DFT results

Cs2Cu4ClF11 [#13] | a study of an altermagnet's splitting in HSE06 (with r2SCAN's k-mesh correction) (remark: from a coarse k-mesh) | mean AM spin splitting at the HSE06 level 0.012 eV
BaMnO2 [#152] | a test of r2SCAN's magnetic order (no splitting calculated) | mean AM spin splitting at the HSE06 level 0.000 eV
Co2(AsO4)Cl [#11] | a test of r2SCAN+U's magnetic order (no splitting calculated) | mean AM spin splitting at the HSE06 level 0.000 eV
chromium(III) sulfide (Cr2S3) [#167] | a test of r2SCAN's magnetic order (no splitting calculated) | mean AM spin splitting at the HSE06 level 0.000 eV
iron(III) sulfide (Fe2S3) [#36] | a study of an altermagnet's splitting in HSE06 (with r2SCAN's k-mesh correction) | mean AM spin splitting at the HSE06 level 0.050 eV
potassium hexachloroniobate(IV) (K2NbCl6) [#14] | a test of r2SCAN's magnetic order (no splitting calculated) | mean AM spin splitting at the HSE06 level 0.000 eV
manganese(II) fluoride (MnF2) [#14] | a study of an altermagnet's splitting in HSE06 (with r2SCAN+U's k-mesh correction) (remark: from a coarse k-mesh) | mean AM spin splitting at the HSE06 level 0.024 eV
LiCa2FeN2 [#121] | a test of r2SCAN's magnetic order (no splitting calculated) | mean AM spin splitting at the HSE06 level 0.000 eV
Ca2CoTeO6 [#14] | a test of r2SCAN+U's magnetic order (no splitting calculated) | mean AM spin splitting at the HSE06 level 0.000 eV
Na3VCl6 [#14] | a test of r2SCAN's magnetic order (no splitting calculated) | mean AM spin splitting at the HSE06 level 0.000 eV
MnTcF6 [#13] | a study of an altermagnet's splitting in HSE06 (with r2SCAN's k-mesh correction) | mean AM spin splitting at the HSE06 level 0.011 eV
K4HfMn2As4 [#121] | a study of an altermagnet's splitting in HSE06 (with r2SCAN+rVV10's k-mesh correction) (remark: from a coarse k-mesh) | mean AM spin splitting at the HSE06 level 0.359 eV
nickel orthotitanate (Ni2TiO4) [#65] | a study of an altermagnet's splitting in HSE06 (with r2SCAN's k-mesh correction) (remark: from a coarse k-mesh) | mean AM spin splitting at the HSE06 level 0.071 eV
agmantinite (Ag2MnSnS4) | a test of r2SCAN's magnetic order (no splitting calculated) | mean AM spin splitting at the HSE06 level 0.000 eV
MnTa2O6 [P42/mnm] | a test of r2SCAN+U's magnetic order (no splitting calculated) | mean AM spin splitting at the HSE06 level 0.000 eV
Sr2MgMn3Sb4 [#5] | a study of an altermagnet's splitting in HSE06 (with r2SCAN's k-mesh correction) (remark: from a coarse k-mesh) | mean AM spin splitting at the HSE06 level 0.010 eV
MnFe2O2F4 [Pbcn] | a study of an altermagnet's splitting in HSE06 (with r2SCAN+U+rVV10's k-mesh correction) (remark: from a coarse k-mesh) | mean AM spin splitting at the HSE06 level 0.002 eV
FeScO2(OH)2 [Cc] | a study of an altermagnet's splitting in HSE06 (with r2SCAN+U's k-mesh correction) | mean AM spin splitting at the HSE06 level 0.058 eV
chromium antimonate (CrSbO4) [#109] | a study of an altermagnet's splitting in HSE06 (with r2SCAN+U's k-mesh correction) | mean AM spin splitting at the HSE06 level 0.082 eV
lithium manganese(III) oxide (LiMnO2) [#88] | a study of an altermagnet's splitting in HSE06 (with r2SCAN+U's k-mesh correction) (remark: from a coarse k-mesh) | mean AM spin splitting at the HSE06 level 0.179 eV
Fe2O(AsO4) [#15] | a study of an altermagnet's splitting in HSE06 (with r2SCAN+U's k-mesh correction) (remark: from a coarse k-mesh) | mean AM spin splitting at the HSE06 level 0.140 eV
RbCu2TaO5 [#123] | a study of an altermagnet's splitting in HSE06 (with r2SCAN+rVV10's k-mesh correction) | mean AM spin splitting at the HSE06 level 0.023 eV
manganese sulfide (MnS) [#194] | a study of an altermagnet's splitting in HSE06 (with r2SCAN's k-mesh correction) (remark: from a coarse k-mesh) | mean AM spin splitting at the HSE06 level 0.236 eV
K4MgCr2F11 [#15] | a study of an altermagnet's splitting in HSE06 (with r2SCAN+U's k-mesh correction) (remark: from a coarse k-mesh) | mean AM spin splitting at the HSE06 level 0.126 eV
NiFeO(PO4) [#15] | a study of an altermagnet's splitting in HSE06 (with r2SCAN+U's k-mesh correction) | mean AM spin splitting at the HSE06 level 0.101 eV
Ni(OH)2 [Pmn21] | a study of an altermagnet's splitting in HSE06 (with r2SCAN's k-mesh correction) (remark: from a coarse k-mesh) | mean AM spin splitting at the HSE06 level 0.078 eV
MnO2 [P21/c] | a study of an altermagnet's splitting in HSE06 (with r2SCAN's k-mesh correction) | mean AM spin splitting at the HSE06 level 0.052 eV
VF4 [Fdd2] | a test of r2SCAN+U+rVV10's magnetic order (no splitting calculated) | mean AM spin splitting at the HSE06 level 0.000 eV
scandium chromite (ScCrO3) [#62] | a study of an altermagnet's splitting in HSE06 (with r2SCAN+rVV10's k-mesh correction) (remark: from a coarse k-mesh) | mean AM spin splitting at the HSE06 level 0.033 eV
CsPd2F6 [Imma] | a study of an altermagnet's splitting in HSE06 (with r2SCAN's k-mesh correction) | mean AM spin splitting at the HSE06 level 0.024 eV